{"compound": "Fe", "space_group": "Fm-3m", "method": "DFT-PBEsol", "unit cell volume [Å³]": 39.39, "number of atoms in the cell": 4}
{"compound": "ZnIn2SnO6", "space_group": "#187", "method": "DFT-PBE", "unit cell volume (10 atoms) [Å³]": 132.6}
{"compound": "LaLuO3", "space_group": "#187", "method": "PET-OMat-S (machine-learned potential)", "unit cell volume (Z = 1) [Å³]": 100.1}
{"compound": "Eu3Au", "space_group": "#62", "method": "DFT (r2SCAN)", "unit cell volume [Å³]": 549.8, "number of atoms in the cell": 16}